Computed values

compound & space group & theory & remark & result \\
\hline
Cs$_2$TlAlCl$_6$ & No. 225 & DFT-HSE06 & - & conventional cell volume 1276 Å³; number of atoms in the cell 40; volume per atom 31.90 Å³ \\
AuCuSn$_2$ & No. 164 & DFT-PBEsol & - & conventional cell volume (Z = 1) 81.22 Å³; volume per atom 20.30 Å³ \\
AgSb4Te7 & P-3m1 & r2SCAN+rVV10 & - & conventional cell volume 373.9 Å³; number of formula units Z 1 \\
Sc$_2$TaFe$_2$ & No. 65 & DFT-r2SCAN & - & conventional cell volume 171.8 Å³; number of formula units Z 2 \\
YCuOTe & No. 129 & DFT-r2SCAN & - & conventional cell volume 149.0 Å³; number of formula units Z 2 \\
GaAl$_2$N$_3$ & No. 156 & revPBE & - & conventional cell volume 66.92 Å³; number of formula units Z 1 \\
Co$_3$Ni$_3$Pt$_2$ & No. 166 & DFT-PBE & - & conventional cell volume (hexagonal axes, Z = 3) 294.2 Å³; volume per atom 12.26 Å³ \\
TlAlTi$_2$S$_6$ & No. 25 & DFT-PBE & doubtful: it relaxed to a cell whose proportions differ from the given one's by over 8% & conventional cell volume 272.5 Å³; number of atoms in the cell 10 \\
Li$_3$Fe$_3$PtO$_8$ & No. 166 & PET-OMat-S (machine-learned potential) & not the ground state & conventional cell volume (hexagonal axes) 464.9 Å³; number of formula units Z 3 \\
In$_2$Ga$_5$N$_6$Sb & No. 160 & DFT-PBEsol & - & conventional cell volume (hexagonal axes) 608.7 Å³; number of formula units Z 3; volume per atom 14.49 Å³ \\
FePtPdNi & No. 119 & PET-OMat-S (machine-learned potential) & - & conventional cell volume 104.4 Å³; number of formula units Z 2 \\
half-Heusler NdNiBi & - & DFT-PBEsol & - & conventional cell volume 275.0 Å³; number of formula units Z 4 \\
ZrTiPd & No. 123 & DFT-PBEsol & - & conventional cell volume (6 atoms) 105.1 Å³ \\
Al$_2$PAs & No. 160 & DFT-r2SCAN & - & conventional cell volume (hexagonal axes) 259.7 Å³; number of formula units Z 3 \\
rhombohedral GeTe & - & DFT-PBEsol & - & conventional cell volume (hexagonal axes) 155.9 Å³; number of atoms in the cell 6; volume per atom 25.99 Å³ \\
Sr2CaBN3 & P4/mmm & DFT-r2SCAN & - & conventional cell volume (Z = 1) 115.6 Å³ \\
CaScCu$_2$Si$_2$ & No. 164 & MACE-MPA-0 (machine-learned potential) & - & conventional cell volume 107.6 Å³; number of formula units Z 1 \\
Ag$_2$ZnSiO$_4$ & No. 7 & r2SCAN+D3(BJ)-ATM & - & conventional cell volume 205.7 Å³; number of atoms in the cell 16; volume per atom 12.85 Å³ \\
NiRu & No. 221 & DFT-r2SCAN & - & conventional cell volume (Z = 1) 24.18 Å³ \\
NbCdI$_4$ & No. 12 & vdW-DF2 & doubtful: the cells may be in different spin or electronic states, so their differences needn't come from the stated change & conventional cell volume 480.8 Å³; number of atoms in the cell 12 \\
Hf$_2$RuCu & No. 225 & TM & - & conventional cell volume (16 atoms) 265.9 Å³ \\
Sc3Ni2Ag & P4/mmm & DFT-PBEsol & - & conventional cell volume (Z = 1) 99.60 Å³ \\
HFeSe2 & Pnnm & PET-OMat-S (machine-learned potential) & - & conventional cell volume (8 atoms) 112.7 Å³ \\
K2PbCdCl6 & P4/mmm & DFT-PBEsol & - & conventional cell volume 315.3 Å³; number of atoms in the cell 10 \\
NaTaO3 & R3c & DFT-PBEsol & - & conventional cell volume (hexagonal axes) 355.7 Å³; number of atoms in the cell 30 \\
ZrRhNiCu & No. 47 & DFT-HSE06 & - & conventional cell volume 55.96 Å³; number of formula units Z 1 \\
BaRhBi & No. 12 & r2SCAN+rVV10 & - & conventional cell volume (12 atoms) 354.1 Å³ \\
Nb & No. 229 & DFT-r2SCAN & - & conventional cell volume (2 atoms) 36.02 Å³ \\
LiAuF$_4$ & No. 140 & DFT-PBEsol & - & conventional cell volume (Z = 4) 296.8 Å³ \\
Cd2SnSiP4 & I-4 & DFT-HSE06 & - & conventional cell volume 372.8 Å³; number of formula units Z 2 \\
K$_2$CdSnCl$_6$ & No. 146 & PET-OMAD-S (machine-learned potential) & - & conventional cell volume (hexagonal axes, Z = 3) 867.9 Å³ \\
Ba4SbBr5 & C2/m & r2SCAN+D3(BJ) & - & conventional cell volume 797.4 Å³; number of atoms in the cell 20 \\